r²SCAN+U predicts that Li2TlCoO4 in I-42m, No. 121 has a valence band edge splitting ΔEv between spin channels of 0.42 eV and an absolute difference between majority- and minority-spin CBM energies of 0.42 eV. r²SCAN+U predicts that V7(PO4)6 in P-1 has an electron effective mass along a of 12 m_e. r²SCAN+rVV10 gives Co3CuNi in Cm, No. 8 a formation energy per atom of 0.06 eV per atom. r²SCAN + SOC gives C16H12ClFN2 in P-1, No. 2 a spin splitting of the valence band of 0.00 meV, a valence-band spin-splitting coefficient α of 0.00 eV Å, a CB spin splitting of 0.00 meV and a conduction band spin splitting parameter αc of 0.00 eV Å. r²SCAN+rVV10 predicts that HgZr2I4 in C2/m, No. 12 has an energy above the convex hull of 75 meV per atom, an atomization energy per atom of 3.47 eV per atom, a crystal density of 6.00 g/cm^3 and a DFT+SOC formation energy of -0.802 eV per atom. r²SCAN gives Sr3Pt5In6 in Pmmn a Pt 5d PDOS per atom integrated over occupied states of 9.2, a centroid of the occupied Pt 5d PDOS (EF = 0) of -3.04 eV, an In 5s PDOS per atom integrated over occupied states of 1.3, a centroid of the occupied In 5s PDOS (EF = 0) of -5.78 eV, an In 5p PDOS per atom integrated over occupied states of 2.2 and a centroid of the occupied In 5p PDOS (EF = 0) of -3.04 eV. DD-PBE0+SOC predicts that distrontium silicate in P2_1/m, No. 11 (P = 4 GPa) has a calculated minimum direct energy gap of 8.214 eV. r²SCAN predicts that Cu2ZnI4 in I-42m, No. 121 has a directionally averaged hole effective mass (harmonic mean) of 0.698 m_e.